## LiCo2O4 [C2/c, #15]
r2SCAN+U results
ΔE_hull: 7 meV/atom
mass density: 4.96 g/cm³

## AlN, aluminum–nitrogen divacancy (V_Al–V_N)
HSE06 results
remark: v_Al can rearrange into a lower defect
E_b for Fermi level at the valence band maximum (positive = bound): 1.47 eV
E_b for Fermi level in the middle of the gap (positive = bound): 3.26 eV
E_b for Fermi level at the conduction band minimum (positive = bound): 0.91 eV
E_b for neutral pair from neutral constituents (positive = bound): 5.20 eV

## NaBa4CuO4(CO3)2 [I-42m, #121], CB electrons
r2SCAN with spin–orbit coupling results
maximum S²σ/τ at 300 K: 7.3 ×10¹⁰ W/(m K² s)
maximum S²σ/τ at 600 K: 13 ×10¹⁰ W/(m K² s)
maximum S²σ/τ at 900 K: 17 ×10¹⁰ W/(m K² s)

## YNiSi [Pnma]
r2SCAN results
root-mean-square displacement of yttrium atoms along a at 298 K: 0.070 Å
root-mean-square displacement of yttrium atoms along b at 298 K: 0.074 Å
rms displacement of Y along c at 298 K: 0.075 Å
root-mean-square displacement of nickel atoms along a at 298 K: 0.103 Å
root-mean-square displacement of nickel atoms along b at 298 K: 0.077 Å
rms displacement of Ni along c at 298 K: 0.080 Å